PBEsol, harmonic predicts that LiVWO6 [R3] has a ratio of the lowest phonon gap's upper edge to its lower (1 if there is no gap) by PBEsol of 1.34, a zero-point energy by PBEsol of 73.8 meV per atom and a vibrational entropy at 298 K by PBEsol of 158.4 J/(mol K).